tetragonal TiPdPtZn (I-4m2); r2SCAN; formation energy: -0.79 eV/atom
AgBiP2Se6 (R-3); r²SCAN shifted to the HSE06 gap with spin–orbit coupling; refractive index at 589 nm (across c): 4.37; refractive index at 589 nm (along c): 3.39
Sr4ZnAl (P4/mmm); PET-OMat-S (machine-learned potential); lowest optical phonon at the zone centre (negative if imaginary): 36.24 cm⁻¹
film of ZnSnAs2(110) (I-42d) on BaTiO3(010) (Amm2); r²SCAN+rVV10; work of separation: 1.04 J/m²; shortest distance across: 2.04 Å; interface dipole: 1.29 eV
orthorhombic Mg2Pd2H (Cmce); r2SCAN; net magnetic moment: 0.00 μB/atom
orthorhombic InAl2NP2 (Imm2), under 2 GPa; PBEsol; lowest optical phonon at the zone centre (negative if imaginary): 122.6 cm⁻¹; mean lattice thermal conductivity at 300 K: 27.34 W/(m K); mean lattice thermal conductivity at 300 K with a single isotope of each element: 27.41 W/(m K)
KCr(CO3)(PO4) (P21); r²SCAN+U shifted to the HSE06 gap; refractive index at 589 nm (at 32° from a): 1.80; refractive index at 589 nm (along b): 2.09; refractive index at 589 nm (at 41° from c): 2.13
B4 magnesium monosulfide, (10-10)-oriented surface; r²SCAN+rVV10; surface ionization energy: 6.59 eV
amorphous Si0.59Al0.41O0.77N0.68; r²SCAN+rVV10 (remark: a learned potential made the glass); electronic dielectric constant: 3.29; static dielectric constant: 8.11
HfTiC2, (100) film, about 10 Å thick ({110} on the underlying cubic axes), with Nb for the outermost Ti; PBEsol; density of states within about 0.2 eV of the Fermi level: 0.404 states/eV per atom
rhombohedral BaNi4O8 (R-3m); r²SCAN+U; density: 4.68 g/cm³; energy above competing phases: 48 meV/atom
tetragonal ZrPdPt2 (P4/mmm); r2SCAN; absorption of a small sphere in water (400 to 700 nm): 6.5 μm²/μm³; absorption of a small sphere in water (700 to 1350 nm): 1.3 μm²/μm³
monoclinic Y2Ag2SeS3 (Cm); r2SCAN (remark: signs depend on the cell's orientation); piezoelectric stress coefficient (e31): 0.34 C/m²; piezoelectric stress coefficient (e32): -0.28 C/m²; piezoelectric stress coefficient (e33): 0.04 C/m²; piezoelectric stress coefficient (e35): -0.01 C/m²
hexagonal BaCdCO3F2 (P6_3/m); r²SCAN+D4; mean electron effective mass: 0.51 m_e
MgNi4Zn5 (P4/mmm); r2SCAN; states at the Fermi level per eV per atom of its element (Ni 3d): 0.59; states at the Fermi level per eV per atom of its element (Zn 3d): 0.009
LaMnCo2 (R-3m); SevenNet-0 (machine-learned potential); shear modulus (Hill average): 24.51 GPa; Young's modulus (Hill average): 67.55 GPa; elastic constant C11: 158.1 GPa; elastic constant C12: 80.35 GPa; elastic constant C13: 68.68 GPa; elastic constant C33: 103.2 GPa
monoclinic Tl(HF)2(AsF6) (C2/m); r2SCAN; energy above hull: 28 meV/atom; cohesive energy: 3.47 eV/atom; density: 4.11 g/cm³; formation energy with spin-orbit coupling: -2.060 eV/atom
Si4C3Ge (Pmm2), +1% biaxial strain in the (001) plane; r2SCAN; lowest optical phonon at the zone centre (negative if imaginary): 151.9 cm⁻¹
monoclinic C13H10BrNO (P2_1); r²SCAN+rVV10; hole mass (along a): 1.4 m_e
monoclinic C2H4NaO6P (P2/c); r²SCAN+rVV10; hole density of states mass: 13 m_e; effective density of valence states at 300 K: 1.2e+21 per cm³; distance to the next valence band: 0.00 eV
tetragonal Ta3S2 (I4/mmm); r²SCAN+rVV10; field gradient Vzz (S): 2.62 ×10²¹ V/m²; field gradient's asymmetry (S): 0.00; quadrupole coupling size (S): 4.40 MHz; highest NQR line (S): 2.20 MHz
rhombohedral YBiO3 (R3c), Mg interstitial (Mg_i); the study of a defect (r²SCAN, against HSE06's band edges); defect's formation energy in mid-gap, under the growth that favours it: 3.00 eV; interstitial's formation energy in mid-gap, from its element: -0.74 eV
amorphous SiO2-Al2O3 (molar ratio 87:13); r²SCAN+rVV10 (remark: a learned potential made the glass); density: 2.350 g/cm³; Young's modulus: 74.152 GPa; mean coordination of the cations: 4.010; mean bond length: 1.648 Å; formation energy: -2.984 eV/atom
tetragonal TlBi2O4Br (P4/mmm); r2SCAN; mean electron effective mass: 0.31 m_e